{"formula": "beta-N4Si3", "case": "V_N–H_i center", "xc": "r2SCAN meta-GGA", "remark": "the host may rearrange around v_N–H_i(0)", "metastable (+1/0) donor level above the valence band [eV]": 0.46, "metastable (0/-1) acceptor level above the valence band [eV]": 4.07}
{"formula": "monoclinic HfO2", "sg": "P21/c", "case": "Ca on Hf's site next to Nb on Hf's site", "xc": "HSE06 hybrid DFT", "metastable (0/-1) acceptor level above the valence band [eV]": 0.69, "metastable (0/-1) acceptor level below the conduction band [eV]": 5.00}